With r2SCAN, we obtain for monoclinic Ba$_{3}$O$_{2}$Br (P2$_{1}$/m, No. 11) a volume of the conventional unit cell of 407.6 Å³ and a number of atoms in the cell of 12.
With rMS-RPBEl, we obtain for cubic BaNbO$_{3}$ a volume of the conventional unit cell of 69.89 Å³, a number of formula units Z of 1 and a volume per atom of 13.98 Å³.
With EAM (force field), we obtain for γ-TiCu (P4/nmm) a volume of the conventional unit cell of 59.41 Å³ and a number of atoms in the cell of 4.
With rev-vdW-DF2, we obtain for trigonal TiV$_{2}$SSe$_{5}$ (P3m1, No. 156) a volume of the conventional unit cell of 178.3 Å³ and a number of atoms in the cell of 9.
With r2SCAN+D3(BJ)-ATM, we obtain for rhombohedral MgGeO$_{3}$ (magnesium metagermanate) (R32, No. 155) a volume of the conventional unit cell (hexagonal axes) of 286.1 Å³ and a number of formula units Z of 6.
With r2SCAN+U, we obtain for triclinic Li$_{10}$Fe$_{9}$O$_{19}$ (P$\bar{1}$, No. 2) a volume of the conventional unit cell of 339.0 Å³, a number of formula units Z of 1 and a volume per atom of 8.920 Å³.
Calculations on monoclinic Ti$_{2}$CoAs (P2$_{1}$/m, No. 11) with r2SCAN yield a volume of the conventional unit cell (Z = 2) of 118.2 Å³.
Calculations on rhombohedral Rb$_{3}$KV$_{4}$F$_{24}$ (R$\bar{3}$, No. 148) with r2SCAN yield a volume of the conventional unit cell (hexagonal axes) of 1425 Å³, a number of formula units Z of 3 and a volume per atom of 14.84 Å³.